Computed values

Crystal  Symmetry  System  Theory  Plasma frequency of the Drude term [eV]
HgCa<sub>2</sub>N  P-3m1  wavelength: 1550, thickness: 10  PBEsol, from the optical spectrum  4.47
Hf2TaN4  Cmmm  wavelength: 633, thickness: 10  PBE, from the optical spectrum  4.57